{"compound": "triclinic Ba4Fe4O11", "space_group": "No. 1", "method": "r²SCAN+U", "volume [Å³ per atom]": 13.9}